DFT results

We ran PET-OMAD-S (machine-learned potential) on Ge₆Si₅C₃ (#8) and found that its cell volume (28 atoms) is 461.5 Å³.

When Ge₄Te₃Se (#160) is calculated with r2SCAN meta-GGA, the unit cell volume (hexagonal axes) is 652.1 Å³ and the number of formula units Z is 3.

When Ti₄InN₃ (#194) is calculated with GFN1-xTB (tight binding), the conventional cell volume is 154.7 Å³, the number of atoms in the cell is 16 and the volume per atom is 9.669 Å³.

We ran r2SCAN meta-GGA on HfSiS (#129) and found that its volume of the unit cell (Z = 2) is 99.78 Å³ and its volume per atom is 16.63 Å³.